DFT results

compound; space group; method; cell volume (Z = 2) [Å³]; volume per atom [Å³]
PtPdSi2; Pmn21; PBEsol; 118.2; 14.77